Simulation summary

NASICON-type magnesium titanium phosphate was studied in r²SCAN, where its vibrational free energy at 50 K equals 94 meV atom⁻¹, its vibrational free energy at 100 K equals 93 meV atom⁻¹, its vibrational free energy at 200 K equals 87 meV atom⁻¹, its vibrational free energy at 298 K equals 74 meV atom⁻¹, its vibrational free energy at 600 K equals 5 meV atom⁻¹ and its vibrational free energy at 1000 K equals -138 meV atom⁻¹.
LiSrCeS3 in Pnma was studied in r²SCAN, where its nearest-neighbour Li–S distance equals 2.35 Å, its nearest-neighbour Ce–S distance equals 2.88 Å and its nearest-neighbour Sr–S distance equals 3.02 Å.
Within r²SCAN, hexagonal Ba3Sr2InAl5 in P-6m2 is found to have a nearest-neighbour spacing d(Al–Al) of 2.72 Å, a nearest-neighbour Ba–In distance of 3.49 Å, a nearest-neighbour Ba–Al distance of 3.50 Å and a nearest-neighbour Sr–Al distance of 3.67 Å.
A N atom occupying an O lattice site (N_O) in rhombohedral RbYO2 in R-3m was studied in r2SCAN with HSE06 band edges, where its number of unpaired electrons in the +2 charge state equals 1, its number of unpaired electrons in the +1 charge state equals 2, its number of unpaired electrons in the 0 charge state equals 1 and its number of unpaired electrons in the -1 charge state equals 0.00.
Within r2SCAN+rVV10, orthorhombic La2AuAs in Cmcm is found to have an elastic modulus c44 of 31.7 GPa, an elastic modulus c55 of 55.2 GPa and an elastic modulus c66 of 11.8 GPa.
Within MACE-MPA-0 (machine-learned potential), tetragonal Ba2TiPbO6 in P4/mmm is found to have a mean atomic volume of 14.8 Å^3/atom.
Within r2SCAN+U+V, triclinic CuNbO3F in P-1 (element: Cu) is found to have an average linear-response Hubbard U (r2SCAN) of 7.40 eV and an average metal–ligand intersite Hubbard V from linear response (r2SCAN) of 1.23 eV.
Within r2SCAN+rVV10, triclinic C14H16Cl2N2O6 in P-1 is found to have an electron DOS effective mass of 13 m_0, a N_c at 300 K of 1.2e+21 per cm³, a spacing of the two lowest CBs of 2.71 eV, a hole eff. mass of 7.3 m_0, a hole DOS mass m_dh of 9.2 m_0 and a 300 K effective density of valence-band states N_V of 6.9e+20 per cm³.